Computed values

Mo₃Ti [Pm3̄n, no. 223] was studied in GGA-PBEsol, where its unit cell volume (8 atoms) equals 124.1 Å³.

Cu₂SnS₃ [Imm2, no. 44] was studied in PET-OMAD-S (machine-learned potential), where its unit cell volume (Z = 2) equals 234.2 Å³.

Within PW91, In₂ScAlO₆ [Cm, no. 8] is found to have a unit cell volume (20 atoms) of 245.6 Å³.

Within r2SCAN+D3(BJ), ZrTiO₄ [Pmma, no. 51] is found to have a unit cell volume (12 atoms) of 153.3 Å³.